HSE12s gives ScCd2 [P6/mmm] a unit-cell volume of 66.47 Å³ and a number of formula units Z of 1.
r2SCAN+rVV10 gives the lithium barium scandium telluride LiBaScTe3 [Cmcm, No. 63] a volume of the conventional unit cell (Z = 4) of 716.9 Å³.